Calculated properties

- amorphous antimony-tellurium-selenium-sulfur (38 at.% Sb, 24 at.% Te, 14 at.% Se and 24 at.% S): r2SCAN+rVV10 (remark: a learned potential made the glass) ρ 5.09 g/cc
- a-Si-B-Al-Ba-O (cation ratio Si:B:Al:Ba = 59:29:7:5): r2SCAN+rVV10 (remark: a learned potential made the glass) ρ 2.354 g/cc, modulus of elasticity 46.503 GPa, cation coordination number (mean) 3.889, bond length averaged over all bonds 1.693 Å, energy of formation -2.889 eV per atom
- Ni4Ta2O9 (Pbcn, orthorhombic): r2SCAN meta-GGA mass density 7.79 g/cc, formation energy with respect to competing phases 14 meV atom⁻¹, cohesive energy per atom 6.08 eV per atom
- Mn6PdPt3Ni4 (P1): r2SCAN meta-GGA (remark: not the ground state) mass density 10.81 g/cc, mean nearest-neighbor separation 2.549 Å, unit cell dimension a 4.759 Å, unit cell dimension b 6.919 Å, c-axis lattice parameter 6.921 Å, mean distance d_avg of the 12 nearest atoms from the Mn site 2.727 Å
- InAl4Sb5 (I-4, tetragonal): r2SCAN meta-GGA mass density 4.530 g/cc, mean nearest-neighbor separation 2.689 Å, unit cell dimension a 9.876 Å, c-axis lattice parameter 6.250 Å, mean distance d_avg of the 4 nearest atoms from the Sb site 2.707 Å
- LuTe2 (P-3m1, trigonal): vdW-DF-cx mass density 7.65 g/cc, formation energy with respect to competing phases 172 meV atom⁻¹, electronic DOS g(EF) 0.71 per eV per atom
- Pd5ZnSe (P4/mmm): r2SCAN meta-GGA mass density 10.26 g/cc, formation energy with respect to competing phases -15 meV atom⁻¹, cohesive energy per atom 3.84 eV per atom, electronic DOS g(EF) 0.26 per eV per atom
- a-Sn-Si-Al-O (cation ratio Sn:Si:Al = 56:30:14): r2SCAN+rVV10 (remark: a learned potential made the glass) ρ 4.84 g/cc